monoclinic CuBiSr₂O₆ (space group C2/m, #12) by r2SCAN => effective mass of electrons along the crystallographic b axis 2.3 m₀, effective electron mass at 3° to the c direction 5.6 m₀, mn* at 3° to the bc-plane normal 12 m₀
Mg3In4Ga (space group C2/m) by r2SCAN => n(Ga 4p) per atom summed over filled states 2.6, barycentre of the filled part of the Ga 4p band referenced to the Fermi energy -3.10 eV
rhombohedral sodium lutetium sulfide (NaLuS₂) (space group R3̄m, #166), P_{S}, under the most favorable growth conditions for the defect by r²SCAN with HSE06 band edges (remark: further charges may be stable) => defect formation energy E^f for a mid-gap Fermi level 1.15 eV
Ba6Ni5O15 (space group R32), (10-11) surface, ending in O over BaO, from the bulk band edges by r²SCAN+U => conduction band minimum below the vacuum level 3.09 eV
monoclinic Ca₄GeN₄ (space group P2₁/c, #14), V_{Ge} by r²SCAN with HSE06 band edges => charge-state transition level (4+/3+) referenced to the VBM 0.60 eV, charge-state transition level (4+/3+) under the CBM 1.85 eV, charge-state transition level (3+/2+) referenced to the VBM 0.89 eV, charge-state transition level (3+/2+) under the CBM 1.57 eV, charge-state transition level (2+/1+) referenced to the VBM 1.48 eV, charge-state transition level (2+/1+) under the CBM 0.97 eV
orthorhombic MoVAs₂ (space group Pmc2₁, #26) by r2SCAN => second-order elastic constant C11 187 GPa, second-order elastic constant C12 70.8 GPa, second-order elastic constant C13 89.2 GPa, second-order elastic constant C22 249 GPa, second-order elastic constant C23 102 GPa, second-order elastic constant C33 230 GPa
monoclinic ZnAg₂Y₈ (space group C2/m, #12) by r2SCAN => bulk elastic modulus 52 GPa
tetragonal disodium tetrasulfide (NaS₂) (space group I4̄2d, #122) by r2SCAN => shear modulus of elasticity 9.7 GPa, Young modulus 25.4 GPa, Poisson's ratio 0.31, mass density 2.13 g/cm3, bulk modulus under hydrostatic loading 22.7 GPa, AU 0.02; vs experimental value: density = 2.08 g/cm³
Lu2O2(SO4) (space group C2/c) by r2SCAN => distance to the convex hull 0.0 meV per atom, cohesive energy 6.07 eV atom⁻¹, mass density 7.87 g/cm3
AuNi2Sn (space group P4/mmm) by PET-OMat-S (machine-learned potential) (remark: without LO-TO splitting) => maximum zone-center phonon frequency (no LO-TO splitting) 207 cm⁻¹
Ra4Mn3CmO12 (space group R-3m) by r²SCAN+U => formation energy from the elements -2.63 eV atom⁻¹
tetragonal PuOSe (space group P4/nmm, #129) by r2SCAN (remark: has imaginary modes) => maximum imaginary frequency in the phonon spectrum (given as negative) -345 cm⁻¹
hexagonal lanthanum sesquioxide, V_{La}-mediated Sn_{La} diffusion, charge state -2 by r2SCAN (remark: this method missed its lab check) => energy barrier for diffusion within the (0 0 1) plane 1.52 eV
K4La3PuO8 (space group R-3m) by r²SCAN+U => volume per atom 18.3 Å^3/atom
hexagonal GaInNb₄B₂ (space group P6̄m2, #187) by r2SCAN => unscreened intraband plasma energy 2.98 eV, unscreened plasma energy (minimum over polarisation directions) 2.67 eV, lowest bulk plasmon energy 19.15 eV, total solar absorptance of an opaque surface 49 %, visible light transmittance of a 10 nm film 26 %, hyperbolic bandwidth 0.00 eV
GeO2 (space group P3121), Ru migration by the interstitial mechanism, α-quartz, charge +1, unpaired electrons: 3 by r2SCAN => migration barrier along [0 0 1] 0.23 eV, three-dimensional diffusion barrier (upper limit) 0.88 eV